{"compound": "double perovskite Eu₂NiMnO₆", "method": "r2SCAN+U", "other spins edge below the valence band top [eV]": 0.62, "other spins edge above the conduction band bottom [eV]": 2.60}
{"compound": "La2Ni2Rh", "space_group": "Immm", "method": "r2SCAN", "formation energy [eV/atom]": -0.44}